Within r2SCAN+rVV10, As2 Se5 Zr1 in P-3m1 is found to have a cell volume V (Z = 1) of 193.6 Å³ and a volume per atom of 24.20 Å³.
Within DFT-LDA, Pb1 Sb2 Te4 in R-3m is found to have a conventional cell volume (hexagonal axes) of 663.7 Å³ and a number of atoms in the cell of 21.
Fe1 H6 Mn1 Na2 in P-3m1 was studied in DFT (PBE), where its unit cell volume (Z = 1) equals 113.3 Å³.
Within DFT (PBEsol), Au4 In1 Sn1 in R3 is found to have a cell volume (hexagonal axes) of 350.3 Å³, a number of atoms in the cell of 18 and a volume per atom of 19.46 Å³.
GeS2 (germanium disulfide) in Fdd2 was studied in r2SCAN meta-GGA, where its unit cell volume (Z = 24) equals 1998 Å³.
Be1 Li3 Mn2 P3 in Cm was studied in r2SCAN meta-GGA, where its volume of the conventional unit cell equals 284.4 Å³ and its number of formula units Z equals 2.
Ba1 Pb4 S5 in Immm was studied in WC, where its unit-cell volume equals 543.7 Å³ and its number of atoms in the cell equals 20.
Li3 Mn6 O13 in C2/m was studied in PBE+U, where its cell volume (Z = 2) equals 493.2 Å³ and its volume per atom equals 11.21 Å³.
Within rev-vdW-DF2, B4N2PSb in Cm is found to have a volume of the conventional unit cell (Z = 2) of 183.1 Å³ and a volume per atom of 11.44 Å³.
Eu2 F1 H3 in P-3m1 was studied in DFT (PBEsol), where its conventional cell volume (6 atoms) equals 73.35 Å³ and its volume per atom equals 12.22 Å³.
Within r2SCAN+D3(BJ), Mo3 Te8 W1 in Pm is found to have a cell volume of 309.6 Å³ and a number of formula units Z of 1.
As1 Ga1 Se4 in P-42c was studied in DFT-LDA (remark: doubtful: it relaxed to a cell whose proportions differ from the given one's by over 8%), where its volume of the conventional unit cell equals 330.7 Å³, its number of atoms in the cell equals 12 and its volume per atom equals 27.56 Å³.
Within r2SCAN meta-GGA, Pt4 Sc3 Zn1 in P4/mmm is found to have a volume of the conventional unit cell (8 atoms) of 134.2 Å³.
Within DFT (PBEsol), Ni5Co6 in C2/m is found to have a unit-cell volume of 228.6 Å³ and a number of atoms in the cell of 22.
As1 Bi3 Ga4 in R3m was studied in r2SCAN meta-GGA, where its unit-cell volume (hexagonal axes, 24 atoms) equals 711.2 Å³.
Mg2HgZnSe3S in Cm was studied in DFT (PBEsol), where its unit cell volume equals 397.6 Å³, its number of formula units Z equals 2 and its volume per atom equals 24.85 Å³.
beta-copper iodide in P-3m1 was studied in HSE06+D3, where its volume of the unit cell (Z = 2) equals 101.2 Å³ and its volume per atom equals 25.30 Å³.
Within PBE0, Sr2Si3O8 in P21/c is found to have a unit-cell volume (Z = 4) of 768.6 Å³ and a volume per atom of 14.78 Å³.
Within r2SCAN meta-GGA, Fe6 Nb1 V1 in P-6m2 (remark: doubtful: it relaxed to a cell whose proportions differ from the given one's by over 8%) is found to have a unit cell volume (8 atoms) of 102.1 Å³.
Within PBE+D3(BJ), I2 P5 in R-3m is found to have a cell volume V (hexagonal axes) of 440.6 Å³ and a number of formula units Z of 3.
Co1 Cr4 Fe3 Mn3 Si5 in R3m was studied in r2SCAN meta-GGA (remark: doubtful), where its volume of the unit cell (hexagonal axes) equals 560.6 Å³ and its number of atoms in the cell equals 48.
chalcopyrite copper aluminum diselenide in I-42d was studied in CAM-B3LYP, where its volume of the conventional unit cell equals 354.9 Å³ and its number of formula units Z equals 4.
Y2Cu in Pnma was studied in r2SCAN meta-GGA, where its volume of the conventional unit cell (12 atoms) equals 297.6 Å³.
Ba2HfNbTe6 in P2/m was studied in r2SCAN meta-GGA, where its cell volume V (Z = 2) equals 707.4 Å³.
Within r2SCAN meta-GGA, Ca8 Pd7 in Pm-3m is found to have a unit cell volume of 345.6 Å³ and a number of atoms in the cell of 15.
As1 Sc1 Sr1 in P4/nmm was studied in r2SCAN+rVV10, where its unit cell volume (6 atoms) equals 175.9 Å³.
ordered Mg0.5Cd0.5Te in P4/mmm was studied in TM, where its unit cell volume equals 106.0 Å³, its number of atoms in the cell equals 4 and its volume per atom equals 26.49 Å³.
Within r2SCAN+rVV10, Cu2 F12 Mg5 in C2/m is found to have a volume of the unit cell of 416.9 Å³ and a number of formula units Z of 2.
Within r2SCAN meta-GGA, Ag1 Li1 O4 Y2 in C2 is found to have a unit cell volume of 220.2 Å³ and a number of formula units Z of 2.
Within PET-OMat-S (machine-learned potential), B2 BePd in Pm-3m is found to have a unit cell volume of 22.57 Å³ and a number of formula units Z of 1.
ordered Zr0.25Ti0.75Ru in Pmmm was studied in r2SCAN meta-GGA, where its cell volume V (8 atoms) equals 121.4 Å³.
Within SevenNet-l3i5 (machine-learned potential), Mn3Co in P4/mmm (remark: doubtful: it relaxed to a cell whose proportions differ from the given one's by over 8%) is found to have a unit cell volume (Z = 1) of 43.40 Å³ and a volume per atom of 10.85 Å³.